Crystal  Space group  Method  Result
MgIr2Si2  I4/mmm  r2SCAN  E_hull 48 meV atom⁻¹; cohesive energy E_c 5.76 eV atom⁻¹; Fermi-level density of states 0.26 per eV per atom; unrenormalized Sommerfeld coefficient γ_0 3.05 mJ/(mol K²); volumetric mass density 9.81 g/cm3; SOC-corrected formation energy -0.676 eV atom⁻¹
KRbH  R-3m, No. 166  r²SCAN+rVV10  E_hull 66 meV atom⁻¹; cohesive energy E_c 1.50 eV atom⁻¹; Fermi-level density of states 0.27 per eV per atom; unrenormalized Sommerfeld coefficient γ_0 1.95 mJ/(mol K²); volumetric mass density 1.73 g/cm3
MgSc4  I4/m, No. 87  r2SCAN  E_hull 67 meV atom⁻¹; cohesive energy E_c 3.51 eV atom⁻¹; Fermi-level density of states 0.87 per eV per atom; unrenormalized Sommerfeld coefficient γ_0 10.30 mJ/(mol K²); volumetric mass density 2.74 g/cm3
Ti4MoFe3  P4/mmm  r2SCAN  E_hull 55 meV atom⁻¹; cohesive energy E_c 4.94 eV atom⁻¹; Fermi-level density of states 0.50 per eV per atom; unrenormalized Sommerfeld coefficient γ_0 9.36 mJ/(mol K²); volumetric mass density 7.01 g/cm3
CoRhTe6  R-3  r2SCAN  E_hull 85 meV atom⁻¹; cohesive energy E_c 3.13 eV atom⁻¹; Fermi-level density of states 0.38 per eV per atom; unrenormalized Sommerfeld coefficient γ_0 7.04 mJ/(mol K²); volumetric mass density 7.96 g/cm3; SOC-corrected formation energy -0.157 eV atom⁻¹
Zn5AgRh2Mg2  P4/mbm, No. 127  r2SCAN  E_hull 82 meV atom⁻¹; cohesive energy E_c 2.74 eV atom⁻¹; Fermi-level density of states 0.31 per eV per atom; unrenormalized Sommerfeld coefficient γ_0 7.4 mJ/(mol K²); volumetric mass density 7.22 g/cm3
CdPdGd4  F-43m, No. 216  r2SCAN  E_hull 7 meV atom⁻¹; cohesive energy E_c 3.96 eV atom⁻¹; Fermi-level density of states 0.77 per eV per atom; unrenormalized Sommerfeld coefficient γ_0 10.92 mJ/(mol K²); volumetric mass density 8.50 g/cm3
ZnIrB  P2_1/m, No. 11  r2SCAN  E_hull 33 meV atom⁻¹; cohesive energy E_c 5.21 eV atom⁻¹; Fermi-level density of states 0.31 per eV per atom; unrenormalized Sommerfeld coefficient γ_0 2.16 mJ/(mol K²); volumetric mass density 12.52 g/cm3; SOC-corrected formation energy -0.272 eV atom⁻¹